First-principles data

Mo2Fe21B6 [Fm-3m] / r2SCAN + spin-orbit coupling / orbital moments (spins along a, Mo): -0.012 μB